crystal; symmetry; functional; formation enthalpy [eV/atom]; experimental value
orthorhombic Ta3GaSi; Cmmm; r2SCAN meta-GGA; -0.5; -
orthorhombic VMn6Al5; Immm; r2SCAN meta-GGA; -0.3; -
CsTlNbCl6; C2/c; r2SCAN+rVV10; -1.7; -
monoclinic Ca2La3Ni2; C2/m; r2SCAN meta-GGA; -0.1; -
monoclinic NaCa2ReO6; P21/c; r2SCAN meta-GGA; -2.5; -
PbSb2Te; R3m; r2SCAN+rVV10; -0.2; -
Na3AlF6; P21/c; r2SCAN+D4; -3.4; formation enthalpy -3318 kJ/mol, or -3.4389 eV/atom (cryolite, 298 K)
FePt2; I41/amd; r2SCAN meta-GGA; -0.3; -
triclinic C22H16N2O14; P-1; r2SCAN+rVV10; -0.5; -
monoclinic AlInSSe2; Cc; r2SCAN+D3(BJ); -0.9; -
NiTiTeO6; P312; HSE06 hybrid DFT; -1.8; -
tetragonal Sr2MnPt3Sb4; P-4m2; r2SCAN meta-GGA; -0.8; -